Computed values

We ran r2SCAN on V(Zn)⁰ in Nb3 Zn1 [No. 223] (32-atom simulation cell, Nb-rich chemical potentials) and found that its formation energy is 3.06 eV.
When Ge3 Pt6 Sr2 [No. 189] is calculated with r2SCAN, the color coordinate L* is 76, the CIELAB red-green coordinate a* is 0.00, the CIE 1976 b* coordinate is 1 and the C*ab is 1.
We ran PET-OMat-S (machine-learned potential) on Co1 Ni2 Zn3 Zr3 [No. 189] and found that its lowest zone-center optical phonon frequency (negative if imaginary) is 107.5 cm^-1.
When Hf2Zn2Sn [Cmmm] is calculated with PBEsol (remark: without LO-TO splitting), the highest-frequency Γ mode without LO–TO splitting is 256 cm^-1.